Simulation summary

SrO2 [P1, #1] by r2SCAN → formation energy from the elements -1.86 eV atom⁻¹ [measured: SrO2 (I4/mmm): formation enthalpy = -633.4 kJ/mol (298 K)]
Sr2PtAu3Ga4 [P-4m2, #115] by r2SCAN → unscreened Drude plasma energy 5.08 eV, smallest eigenvalue of the unscreened plasma frequency tensor 3.41 eV, energy of the lowest-lying plasmon 12.05 eV, plasmonic FOM (−Re ε/Im ε) at 633 nm 0.81, absorptance averaged over the solar spectrum in the opaque limit 30 %, fraction of daylight transmitted by a 10-nm-thick film 29 %